PbLu2F8 in C2/m was studied in r²SCAN, where its E_form equals -3.90 eV per atom.
Within r2SCAN+U, FeGd3O6 in Cmc2_1 is found to have an E_form of -3.30 eV per atom.